## ScO$_{2}$ (scandium dioxide) (#141)
MACE-MPA-0 (machine-learned potential) results
unit-cell volume: 173.0 Å³
number of formula units Z: 4

## AlSi$_{2}$B$_{4}$O$_{5}$N$_{4}$(OH) (#2)
r2SCAN meta-GGA results
volume of the conventional unit cell (36 atoms): 364.0 Å³
volume per atom: 10.11 Å³

## HfW2O6 (P21/c)
r2SCAN meta-GGA results
conventional cell volume: 820.8 Å³
number of atoms in the cell: 72

## Fe$_{4}$Ti$_{3}$O$_{12}$ (#12)
r²SCAN+U results
cell volume: 426.0 Å³
number of atoms in the cell: 38

## V$_{2}$CrFe (#5)
HSEsol results
volume of the conventional unit cell: 90.89 Å³
number of atoms in the cell: 8
volume per atom: 11.36 Å³

## Sr$_{3}$Mg$_{4}$Au$_{4}$ (#71)
r2SCAN meta-GGA results
unit cell volume (Z = 2): 550.4 Å³

## Nb3MoCu2Al6 (P3m1)
PET-OMat-S (machine-learned potential) results
volume of the conventional unit cell (Z = 1): 180.6 Å³

## Pt2RhTe4 (R-3m)
r²SCAN+rVV10 results
unit cell volume (hexagonal axes): 490.1 Å³
number of atoms in the cell: 21

## SrCa$_{2}$Ni$_{3}$Ir$_{3}$ (#5)
r2SCAN meta-GGA results
cell volume: 606.2 Å³
number of formula units Z: 4
volume per atom: 16.84 Å³

## ordered W$_{1.5}$Mo$_{0.5}$TaAl (#6)
r2SCAN meta-GGA results
unit cell volume: 127.4 Å³
number of atoms in the cell: 8

## CsH$_{2}$I (#59)
r2SCAN meta-GGA results
unit cell volume: 253.7 Å³
number of formula units Z: 2

## cotunnite-type stannous chloride
HSE06 hybrid DFT results
unit-cell volume (12 atoms): 355.9 Å³

## Bi2TeS2 (R-3m)
HSE06+D3 results
volume of the unit cell (hexagonal axes): 410.4 Å³
number of formula units Z: 3

## CsLaP$_{4}$O$_{12}$ (#4)
vdW-DF2 results
cell volume V: 619.2 Å³
number of formula units Z: 2

## ordered Cd$_{0.25}$Zn$_{0.75}$BeSe$_{2}$ (#111)
r2SCAN meta-GGA results
volume of the unit cell (16 atoms): 328.3 Å³

## ordered Mg$_{0.5}$Cd$_{0.5}$In$_{2}$O$_{4}$ (#216)
DFT (PBEsol) results
cell volume V: 748.3 Å³
number of atoms in the cell: 56

## Mo4RhB4 (C2/m)
r2SCAN meta-GGA results
cell volume V: 387.0 Å³
number of atoms in the cell: 36

## KRbGa2Te4 (I422)
SevenNet-0 (machine-learned potential) results
unit cell volume (16 atoms): 554.4 Å³
volume per atom: 34.65 Å³

## WMo$_{5}$ (#65)
DFT (PBEsol) results
unit-cell volume (12 atoms): 184.7 Å³
volume per atom: 15.39 Å³

## InBP2 (I-42d)
r²SCAN+rVV10 results
cell volume V (Z = 4): 277.0 Å³

## SrPt$_{2}$Al (#166)
r²SCAN+SOC results
conventional cell volume (hexagonal axes): 263.8 Å³
number of formula units Z: 3

## CsMnBi (#129)
r²SCAN+rVV10 results
volume of the conventional unit cell (6 atoms): 210.9 Å³

## Be2TiN2 (P63/mmc)
r2SCAN meta-GGA results
cell volume: 75.50 Å³
number of formula units Z: 2

## LiAgIn$_{2}$Te$_{4}$ (#121)
r2SCAN meta-GGA results
unit cell volume (Z = 2): 536.2 Å³

## TiIrRuGe (#119)
HSE06 hybrid DFT results
unit cell volume (Z = 2): 111.9 Å³

## Ti2RuSi2 (P4/mbm)
r2SCAN meta-GGA results
unit cell volume: 145.2 Å³
number of formula units Z: 2

## ordered Sc$_{4.5}$Al$_{1.5}$N (#164)
MACE-MPA-0 (machine-learned potential) results
unit cell volume: 262.7 Å³
number of atoms in the cell: 14

## LiLa$_{4}$AuO$_{8}$ (#65)
r²SCAN+D3(BJ) results
cell volume V (28 atoms): 407.2 Å³

## rocksalt thallium chloride (#225)
DFT (PBE) results
unit cell volume: 281.7 Å³
number of atoms in the cell: 8

## Li$_{2}$S$_{2}$ (lithium disulfide) (#62)
r2SCAN meta-GGA results
cell volume: 317.8 Å³
number of formula units Z: 4
volume per atom: 19.86 Å³

## HfMo$_{2}$Mn (#1)
r2SCAN meta-GGA results
unit cell volume (80 atoms): 1378 Å³

## TiSn$_{2}$As$_{4}$ (#82)
r²SCAN+rVV10 results
unit cell volume (14 atoms): 369.7 Å³
volume per atom: 26.41 Å³